First-principles data

| Formula | Space group | System | Functional | Remark | Result |
|---|---|---|---|---|---|
| B-type Sc2O3 | C2/m | O vacancy, site 4i at 0.03 0 0.66 | DD-RSH-CAM | further charges may be stable | transition level above valence band (+2/+1) 4.43 eV; transition level below conduction band (+2/+1) 2.00 eV; transition level above valence band (+1/0) 4.91 eV; transition level below conduction band (+1/0) 1.52 eV |
| BaNdGaO4 (barium neodymium gallium oxide) | P212121, orthorhombic | K-on-Ba substitution (KBa) | DD-RSH-CAM | 4f levels left out | transition level above valence band (+1/-1) 1.72 eV; transition level below conduction band (+1/-1) 5.03 eV |
| GaAlP2 (gallium aluminum phosphide) | R3m, rhombohedral | P vacancy defect (VP), site 3a: 0 0 0.62 | DD-RSH-CAM | further charges may be stable | transition level above valence band (+3/+1) 0.40 eV; transition level below conduction band (+3/+1) 1.97 eV; transition level above valence band (+1/-1) 1.33 eV; transition level below conduction band (+1/-1) 1.04 eV; transition level above valence band (-1/-2) 2.35 eV; transition level below conduction band (-1/-2) 0.02 eV |
| wurtz-stannite AgCd2GaS4 | - | S vacancy defect (VS), 4b position, fractional coordinates 0.23, 0.67, 0.61 | DD-RSH-CAM | further charges may be stable | transition level above valence band (+2/0) 1.56 eV; transition level below conduction band (+2/0) 1.26 eV |
| Sb2S3 | C2/m | Te on Sb's site, site 4i at 0.13 0 0.49 | r²SCAN+rVV10 with HSE06 band edges | - | transition level above valence band (+1/-1) 1.02 eV; transition level below conduction band (+1/-1) 0.59 eV |
| half-Heusler PdSbY | - | Ge-on-Sb substitution (GeSb) | r²SCAN with HSE06 band edges | - | transition level above valence band (0/-1) 0.01 eV; transition level below conduction band (0/-1) 0.42 eV |
| chalcopyrite AgGaS2 | I-42d | N on S's site | r²SCAN with HSE06 band edges | - | transition level above valence band (0/-1) 0.71 eV; transition level below conduction band (0/-1) 1.54 eV |
| IrSbTe | P213, cubic | Sb vacancy defect (VSb) | hybrid DFT (HSE06) | - | transition level above valence band (+1/0) 0.55 eV; transition level below conduction band (+1/0) 0.71 eV |
| TiSnO3 (titanium tin oxide) | P21/m, monoclinic | Sn vacancy defect (VSn) | hybrid DFT (HSE06) | - | transition level above valence band (0/-2) 0.94 eV; transition level below conduction band (0/-2) 2.14 eV |
| AgO3P | P21/c, monoclinic | N-on-O substitution (NO), on the 4e position, fractional coordinates 0.43, 0.63, 0.29 | r²SCAN with HSE06 band edges | further charges may be stable | transition level above valence band (0/-1) 1.24 eV; transition level below conduction band (0/-1) 2.58 eV |
| monoclinic HfO2 | - | N-on-O substitution complexed with the H interstitial (N_O–H_i) | DFT (r2SCAN) | - | transition level above valence band (+2/0) 0.76 eV; transition level above valence band (0/-2) 3.77 eV |
| Sr3Ga2O6 (strontium gallium oxide) | I4/mmm, tetragonal | Ga-on-Sr antisite defect (GaSr), site 2a: 0 0 0 | DD-RSH-CAM | - | transition level above valence band (+1/0) 4.31 eV; transition level below conduction band (+1/0) 0.02 eV; transition level above valence band (0/-1) 4.31 eV; transition level below conduction band (0/-1) 0.02 eV |
| Ge | - | Ta interstitial (Ta_i) | r²SCAN with HSE06 band edges | - | transition level above valence band (+2/+1) 0.12 eV; transition level below conduction band (+2/+1) 0.65 eV; transition level above valence band (+1/0) 0.56 eV; transition level below conduction band (+1/0) 0.21 eV |
| MgGaF5 (magnesium gallium fluoride) | C2221, orthorhombic | S-on-F substitution (SF), site 4a: 0.66 0 0 | hybrid DFT (HSE06) | further charges may be stable | transition level above valence band (+3/+1) 2.34 eV; transition level below conduction band (+3/+1) 6.00 eV; transition level above valence band (+1/0) 3.76 eV; transition level below conduction band (+1/0) 4.58 eV; transition level above valence band (0/-1) 5.26 eV; transition level below conduction band (0/-1) 3.08 eV |
| GeLi2S4Sr | I-42m, tetragonal | S vacancy defect (VS) | r²SCAN with HSE06 band edges | further charges may be stable | transition level above valence band (+2/+1) 0.90 eV; transition level below conduction band (+2/+1) 2.34 eV; transition level above valence band (+1/0) 1.11 eV; transition level below conduction band (+1/0) 2.13 eV |
| amorphous Hf2Si2O5N2 | - | interstitial C, mean over sites | hybrid DFT (HSE06) | this method failed its lab check in oxides; a learned potential made the glass | transition level above valence band (0/-1) 2.79 eV; transition level below conduction band (0/-1) 1.59 eV; transition level above valence band (-1/-2) 2.61 eV; transition level below conduction band (-1/-2) 1.78 eV; transition level above valence band (+2/0) 2.27 eV; transition level below conduction band (+2/0) 2.11 eV |
| orthorhombic SeSn | Pnma, orthorhombic | Sn-on-Se antisite defect (SnSe) | hybrid DFT (HSE06) | further charges may be stable | transition level above valence band (+4/0) 0.33 eV; transition level below conduction band (+4/0) 0.71 eV; transition level above valence band (0/-1) 0.73 eV; transition level below conduction band (0/-1) 0.31 eV; transition level above valence band (-1/-2) 0.84 eV; transition level below conduction band (-1/-2) 0.20 eV |
| alpha-B3LaO6 | - | B interstitial (B_i) | r²SCAN with HSE06 band edges | further charges may be stable | transition level above valence band (+1/-1) 4.25 eV; transition level below conduction band (+1/-1) 3.15 eV; transition level above valence band (-1/-2) 5.87 eV; transition level below conduction band (-1/-2) 1.52 eV; transition level above valence band (-2/-3) 6.08 eV |
| AlN (aluminum nitride) | - | Sc-on-Al substitution complexed with a N vacancy defect (ScAl–VN) | DFT (r2SCAN) | - | transition level above valence band (+3/+2) -0.03 eV; transition level above valence band (+2/+1) 0.51 eV; transition level above valence band (+1/0) 3.03 eV; transition level above valence band (0/-1) 3.61 eV; transition level above valence band (-1/-2) 4.58 eV |
| H-type La2O7Si2 | - | La interstitial (La_i) | r²SCAN with HSE06 band edges | further charges may be stable | transition level above valence band (+3/+2) 4.58 eV; transition level below conduction band (+3/+2) 2.26 eV; transition level above valence band (+2/+1) 4.71 eV; transition level below conduction band (+2/+1) 2.13 eV |
| a-Zr18.18Al18.18O63.64 | - | Ag-on-Al substitution (AgAl), average over sites | hybrid DFT (HSE06) | this method failed its lab check; a learned potential made the glass | transition level above valence band (0/-2) 2.17 eV; transition level below conduction band (0/-2) 3.10 eV |
| SrAgP | P63/mmc | Li on Sr's site | r²SCAN with HSE06 band edges | - | transition level above valence band (0/-1) 0.01 eV; transition level below conduction band (0/-1) 0.88 eV |
| ScRhF6 (scandium rhodium fluoride) | R-3, rhombohedral | Rh interstitial (Rh_i) | r²SCAN with HSE06 band edges | - | transition level above valence band (0/-1) 3.79 eV; transition level below conduction band (0/-1) 0.53 eV |
| IrP2 | P21/c | Ge on P's site, site 4e at 0.34 0.62 0.13 | r²SCAN with HSE06 band edges | - | transition level above valence band (0/-1) 0.02 eV; transition level below conduction band (0/-1) 1.15 eV |